Simulation summary

r²SCAN+U run on BiCrSbO6 (space group P4_2nm, tetragonal), absolute temperature 600 K finished: median free path (heat carriers) = 20 nm, median speed (heat carriers) = 2.8 km/s, median lifetime (heat carriers) = 6.6 ps